Calculated properties

According to PBE, wurtzite MgO has a unit cell volume (4 atoms) of 48.84 Å³. According to PBEsol, MgCd2F6 (P-3m1) has a unit cell volume (9 atoms) of 109.0 Å³. According to r2SCAN, Ta5B6 (Cmmm) has a unit cell volume of 234.1 Å³, a number of atoms in the cell of 22 and a volume per atom of 10.64 Å³. At the MACE-MPA-0 (machine-learned potential) level, KH2PO3Te (Cm) shows a unit cell volume (16 atoms) of 295.0 Å³.